DFT-r2SCAN run on ScPd2Al (P4/mmm) finished: mean atoms-in-molecules (AIM) basin volume for Sc = 10.5 Å^3, mean atoms-in-molecules (AIM) basin volume for Pd = 22.9 Å^3, mean atoms-in-molecules (AIM) basin volume for Al = 7.9 Å^3
DFT-r2SCAN run on Co8Al (I4/mmm) finished: % change in a per 1% change in cell volume = 0.33, relative change in cell parameter c (%) for a relative volume change of 1% = 0.34
r2SCAN+rVV10 run on CsNa2YCl6 (R3) finished: hull distance = 50 meV per atom, E_coh = 3.94 eV per atom, calculated density = 2.79 g/cc
r2SCAN+rVV10 run on amorphous B57N31H12 at 2.640 g/cm³ (remark: a learned potential made the glass; this method failed its lab check; its conductivities tend to be low) finished: harmonic (Allen-Feldman) thermal conductivity at 100 K = 0.488 W/(m K), harmonic (Allen-Feldman) thermal conductivity at 150 K = 0.900 W/(m K), harmonic (Allen-Feldman) thermal conductivity at 200 K = 1.30 W/(m K), harmonic (Allen-Feldman) thermal conductivity at 250 K = 1.64 W/(m K), harmonic (Allen-Feldman) thermal conductivity at 400 K = 2.34 W/(m K), harmonic (Allen-Feldman) thermal conductivity at 500 K = 2.60 W/(m K)
vdW-DF3-opt2 run on Ba3SeTe2 (Immm) (remark: doubtful) finished: electron effective mass m* = 0.38 m0
DFT-r2SCAN run on Y3CuGeS7 (P63) (remark: signs depend on the cell's orientation) finished: electronic EO coefficient r33^el = 0.30 pm/V, electronic EO coefficient r13^el = 0.25 pm/V, electronic EO coefficient r51^el = 0.26 pm/V, electronic EO coefficient r41^el = 0.00 pm/V
DFT-r2SCAN run on BaMg2V2O8 (I41/acd) finished: ratio of bulk to shear moduli (K/G) = 1.73, v_l = 6.23 km s⁻¹, transverse acoustic velocity = 3.56 km s⁻¹, mean sound velocity v_m = 3.95 km s⁻¹, Debye temp. = 507 K, lower limit of lattice thermal conductivity = 1.4 W/(m K)
r2SCAN+rVV10 run on C22H22O4 (P-1) finished: second-order elastic constant C44 = 3.3 GPa, second-order elastic constant C55 = 7.2 GPa, second-order elastic constant C66 = 6.8 GPa, second-order elastic constant C14 = -0.8 GPa, second-order elastic constant C15 = -0.2 GPa, second-order elastic constant C16 = 2.0 GPa